Calculated properties

crystal & space group & theory & calculated band gap [eV] \\
\hline
GaAl5N3As3 & P3m1 & r2SCAN & 0.00 \\
Sc$_3$ZnGa$_2$ & No. 123 & HSE06 & 0.00 \\